C22H19NOSe (P1)
functional: r2SCAN+rVV10
mean electron mass: 11.00 m_e

rutile TiO2 (P42/mnm)
functional: WC
remark: doubtful
mean electron mass: 0.83 m_e
lab value: TiO2 (anatase, I41/amd): electron mass 1 m_e (single crystal)

CdRb2CsF5 (Immm), -2.25% biaxial (100) strain at constant perpendicular cell length
functional: DFT-PBEsol
mean electron mass: 0.49 m_e

NpBr4 (P2/c)
functional: r2SCAN+rVV10
mean electron mass: 7.20 m_e

Al3ScZn2O8 (R-3m)
functional: r2SCAN+D3(BJ)-ATM
mean electron mass: 0.38 m_e

NiPbRb2Br6 (Fm-3m)
functional: r2SCAN+U+rVV10
mean electron mass: 2.00 m_e

C32H24N2O2 (C2)
functional: r2SCAN+rVV10
mean electron mass: 7.90 m_e

PaScTe4 (P2/m)
functional: r2SCAN+rVV10
mean electron mass: 8.00 m_e

NiMgCl4 (Imma)
functional: r2SCAN+U
mean electron mass: 4.90 m_e

BiCe2Tl3Se6 (C2/m)
functional: r2SCAN+rVV10
mean electron mass: 0.29 m_e

HfZrMo4O16 (C2)
functional: WC
mean electron mass: 1.61 m_e

ErNaP2S6 (P-1)
functional: DFT-r2SCAN
mean electron mass: 1.10 m_e

CdHgS2 (Pnma)
functional: r2SCAN+rVV10
mean electron mass: 0.10 m_e

La2ScAlSe6 (Fm-3m)
functional: AM05
mean electron mass: 0.53 m_e

Sb2TeSe2 (R-3m)
functional: r2SCAN+rVV10
mean electron mass: 0.14 m_e

C9H14N4NiS4 (P-1)
functional: r2SCAN+rVV10
mean electron mass: 10.00 m_e

Bi4CsTe6 (C2/m)
functional: DFT-HSE06
mean electron mass: 0.24 m_e

GaAgCl4 (P-42c)
functional: r2SCAN+rVV10
mean electron mass: 0.47 m_e

Al2Sr2TlF11 (I4/mmm)
functional: DFT-r2SCAN
mean electron mass: 1.30 m_e

Zn3Mg2O5 (Imm2), (001) biaxial strain, ε = -4.5%
functional: BLYP
mean electron mass: 0.27 m_e

La2CoAlO6 (R-3)
functional: PBEsol+U
mean electron mass: 1.26 m_e

SnCaO3 (Pnma)
functional: DFT-r2SCAN
mean electron mass: 0.42 m_e

SnSr3O4 (Amm2)
functional: r2SCAN+rVV10
mean electron mass: 1.24 m_e

Sn2BaS3 (P21/m)
functional: r2SCAN+rVV10
mean electron mass: 0.57 m_e